* cubic PbSn3Te4 (Pm-3m, cubic): r2SCAN+rVV10 E_hull 5 meV per atom, E_coh per atom 3.27 eV/atom, ρ 6.88 g/cc, SOC-corrected formation energy -0.300 eV/atom
* 4H-silicon carbide (P63mc, hexagonal), complex formed by a boron dopant on a silicon site and a silicon vacancy (BSi–VSi): hybrid DFT (HSE06) (remark: B_Si–v_Si(0) can rearrange into a lower defect; B_Si–v_Si can rearrange into a lower defect; shallow levels aren't counted) upper limit of the stable charge-state range 0 e
* single-layer PtSe2 on a Ga(010) electrode: r2SCAN+rVV10 unrelaxed interfacial cleavage energy 0.878 J m-2, interface distance d 2.378 Å, WF of the contact 4.865 eV, sheet-induced vacuum level shift -0.020 eV
* Ca3Al2O6 (I4/mmm), N on O's site, site 4e at 0 0 0.3: r2SCAN with HSE06 band edges E_CBM - E(+1/0) 4.20 eV, E(0/-1) - E_VBM 1.41 eV, E_CBM - E(0/-1) 2.80 eV
* Na3Dy2AcTe6 (C2/m): r2SCAN+rVV10 hole effective mass at 3° from the a axis 0.63 m₀, hole effective mass along b 0.69 m₀, hole effective mass at 3° from the normal to the ab plane 1.2 m₀
* cubic BaZn3P3 (Pm-3n, cubic): DFT (r2SCAN) unscreened intraband plasma energy 3.63 eV, energy of the lowest-lying plasmon 1.45 eV, transparency window width above the plasmon energy 0.00 eV, opaque-surface solar absorptance α_sol 63 %, visible transmittance T_vis at a film thickness of 10 nm 69 %, average interband ε₂ between 800 and 2500 nm 7.8
* tetragonal K2PCl5 (I4mm, tetragonal): r2SCAN+rVV10 m_e* (∥ ab) 0.62 m₀, electron effective mass along c 0.92 m₀
* Pm-3m Sc3InN(110) on Pm-3m LaAlO3(110), fit 2: r2SCAN+rVV10 minimum atom–atom distance between film and substrate 2.07 Å, interface dipole potential step ΔV 0.121 eV
* Ba2CaIn3Sn4 (P-4m2): DFT (r2SCAN) calculated band gap including spin-orbit coupling 0.00 eV
* monoclinic NH4CN7 (P21, monoclinic): r2SCAN+rVV10 first moment of the normalized carbon partial phonon density of states 942 1/cm, first moment of the normalized hydrogen partial phonon density of states 1731 1/cm, first moment of the normalized nitrogen partial phonon density of states 678 1/cm
* P-6m2 MoP(10-10) on F-43m AlAs(110): r2SCAN+rVV10 with HSE06 band edges (remark: this method failed a lab check: a barrier's change between two metals on one substrate) n-SBH 0.74 eV, p-SBH 1.24 eV
* monoclinic Nb3WMo (C2/m, monoclinic): DFT (r2SCAN) bulk elastic modulus 219 GPa
* rhombohedral CmSI (R-3m, rhombohedral): r2SCAN+rVV10 hole effective mass m_h* in the (001) plane 1.5 m₀, m_h* (∥ c) 0.63 m₀
* monoclinic C2H2O4·2H2O (P21/c, monoclinic): r2SCAN+rVV10 energy offset between the first and second valence bands 0.00 eV
* orthorhombic barium thiosilicate (Pnma, orthorhombic): r2SCAN+rVV10 shifted to the HSE06 gap long-wavelength index of refraction 2.21, electronic contribution to the dielectric constant 4.89, refractive index at 589 nm 2.29, optical anisotropy Δn in the long-wavelength limit 0.045, birefringence value (Δn) at λ = 589 nm 0.048, Abbe number (ν_d) 21
* LaY2Co2B2O3 (I4/mmm), +1% biaxial strain in the (001) plane, other dimensions held: DFT (r2SCAN) average nearest-neighbor distance ⟨d_NN⟩ 2.076 Å, shortest Y–X distance (X in the first shell) 2.557 Å, largest Y–ligand distance in the first coordination shell 2.850 Å